Calculated properties

film of tetragonal Hf2Ge (101) on tetragonal Ba4Sb2O (001) by r2SCAN+rVV10 (remark: this method failed a lab check: work of separation) → work of separation 1.15 J/m²